DFT results

tetragonal YC2 (space group I4/mmm), shear strain of +1.8% between the [100] and [001] directions
functional: vdW-DF
electronic DOS in a window of about ±0.2 eV centered on the Fermi energy: 0.258 states/eV per atom
mean carrier speed at the Fermi energy: 9.195 10⁵ m/s

Nb5Mo3 (space group P4/mmm), -1.6% uniaxial strain along [001]
functional: GGA-PBEsol
electronic DOS in a window of about ±0.2 eV centered on the Fermi energy: 0.775 states/eV per atom
strain-induced change in total energy: 4.138 meV per atom
uniaxial normal stress (compression negative): -4.872 GPa

tetragonal CrPd3 (space group I4/mmm), at 2.5 gigapascals
functional: r²SCAN
electronic DOS in a window of about ±0.2 eV centered on the Fermi energy: 1.218 states/eV per atom
spin polarization around the Fermi energy: 67.61 %
maximum atom-resolved spin moment: 3.490 Bohr magnetons

trigonal PtNi3Cu2Al4 (11-20) (space group P3m1), t_film = 4.0 Å
functional: r2SCAN+rVV10
electronic DOS in a window of about ±0.2 eV centered on the Fermi energy: 0.563 states/eV per atom

rhombohedral TiMoS4 (space group R3m), uniaxial strain ∥ [1-100]: -2.4%, transverse dimensions constant
functional: DFT-LDA
electronic DOS in a window of about ±0.2 eV centered on the Fermi energy: 0.269 states/eV per atom
strain-induced change in total energy: 6.520 meV per atom
uniaxial normal stress (compression negative): -5.369 GPa

tetragonal CSi4 (space group I41/amd)
functional: HSEsol
electronic DOS in a window of about ±0.2 eV centered on the Fermi energy: 0.047 states/eV per atom

In5NSb4 (space group R3m)
functional: GGA-PBEsol
electronic DOS in a window of about ±0.2 eV centered on the Fermi energy: 0.183 states/eV per atom

tetragonal NaVNiAs2 (space group I-4m2)
functional: GGA-PBEsol
electronic DOS in a window of about ±0.2 eV centered on the Fermi energy: 0.496 states/eV per atom
Voigt–Reuss–Hill shear modulus: 18.01 GPa
Young's modulus E in the Hill approximation: 47.54 GPa
single-crystal elastic constant C11: 84.64 GPa
single-crystal elastic constant C12: 60.27 GPa
single-crystal elastic constant C13: 36.10 GPa

CoNi3Al4 (space group P4/mmm)
functional: r2SCAN+SOC
electronic DOS in a window of about ±0.2 eV centered on the Fermi energy: 0.356 states/eV per atom
maximum atom-resolved spin moment: 1.034 Bohr magnetons
largest single-atom μ_orb (magnitude): 0.036 Bohr magnetons

cubic TaGe (space group F-43m)
functional: GGA-PBEsol
electronic DOS in a window of about ±0.2 eV centered on the Fermi energy: 0.829 states/eV per atom
mean carrier speed at the Fermi energy: 3.843 10⁵ m/s
relative total energy (P213 phase taken as zero): 1482 meV per atom

tetragonal LaEr2In (space group P4/mmm)
functional: r2SCAN+SOC
remark: doubtful
electronic DOS in a window of about ±0.2 eV centered on the Fermi energy: 2.172 states/eV per atom

tetragonal ScAlGe (space group I4/mmm)
functional: r²SCAN
electronic DOS in a window of about ±0.2 eV centered on the Fermi energy: 0.373 states/eV per atom
Drude plasma energy ħω_p averaged over directions: 4.152 eV
Drude ħω_p (ab-plane component): 4.131 eV
c-axis Drude plasma frequency: 4.195 eV
orientation-averaged ρλ product: 16.54 10⁻¹⁶ Ω m²
basal-plane ρλ: 17.29 10⁻¹⁶ Ω m²

hexagonal SrAgCu (11-20) (space group P-6m2), t_film = 6.7 Å
functional: DFT-LDA
remark: doubtful
electronic DOS in a window of about ±0.2 eV centered on the Fermi energy: 0.362 states/eV per atom

CuAl2-type FeSn2
functional: SCAN+rVV10
electronic DOS in a window of about ±0.2 eV centered on the Fermi energy: 0.466 states/eV per atom
spin polarization around the Fermi energy: -3.23 %
maximum atom-resolved spin moment: 2.272 Bohr magnetons
expt.: ordered moment = 1.6 μB (tetragonal, for Fe, neutron diffraction)

orthorhombic Ca2Fe2Cu (space group Immm)
functional: r²SCAN
remark: not the ground state
electronic DOS in a window of about ±0.2 eV centered on the Fermi energy: 0.553 states/eV per atom
spin polarization around the Fermi energy: -20.44 %
Voigt–Reuss–Hill shear modulus: 29.22 GPa
Young's modulus E in the Hill approximation: 71.89 GPa
maximum atom-resolved spin moment: 2.775 Bohr magnetons
Poisson's ratio (Voigt–Reuss–Hill average): 0.230

tetragonal FeIn2S4 (space group I-4)
functional: vdW-DF2
electronic DOS in a window of about ±0.2 eV centered on the Fermi energy: 0.497 states/eV per atom
spin polarization around the Fermi energy: -100 %
maximum atom-resolved spin moment: 3.234 Bohr magnetons

Ti2AuB2 (space group Cmmm)
functional: HISS
electronic DOS in a window of about ±0.2 eV centered on the Fermi energy: 0.241 states/eV per atom

tetragonal MgAuZn2Se4 (space group I-42m)
functional: rMGGAC
electronic DOS in a window of about ±0.2 eV centered on the Fermi energy: 0.621 states/eV per atom

NbMnCoPt (space group Pmmm)
functional: GAM
electronic DOS in a window of about ±0.2 eV centered on the Fermi energy: 0.671 states/eV per atom
mean carrier speed at the Fermi energy: 3.407 10⁵ m/s
spin polarization around the Fermi energy: -83.15 %
maximum atom-resolved spin moment: 2.873 Bohr magnetons

tetragonal BaIrNiSi2 (100) (space group I-4m2), t_film = 8.0 Å
functional: HSE
electronic DOS in a window of about ±0.2 eV centered on the Fermi energy: 0.386 states/eV per atom

orthorhombic Zr2NbCo2 (space group Immm), +1.2% (001) biaxial strain
functional: OFR2
electronic DOS in a window of about ±0.2 eV centered on the Fermi energy: 0.883 states/eV per atom

MgIr2Ga (space group P4/mmm)
functional: LDA (VWN)
electronic DOS in a window of about ±0.2 eV centered on the Fermi energy: 0.300 states/eV per atom
mean carrier speed at the Fermi energy: 8.169 10⁵ m/s

cubic Au3In (space group Pm-3m)
functional: vdW-DF
electronic DOS in a window of about ±0.2 eV centered on the Fermi energy: 0.350 states/eV per atom
mean carrier speed at the Fermi energy: 11.08 10⁵ m/s

hexagonal MnCo3 (11-20) (space group P-6m2), t_film = 7.3 Å
functional: GGA-PBEsol
remark: doubtful
electronic DOS in a window of about ±0.2 eV centered on the Fermi energy: 1.159 states/eV per atom
spin polarization around the Fermi energy: -26.06 %
maximum atom-resolved spin moment: 3.494 Bohr magnetons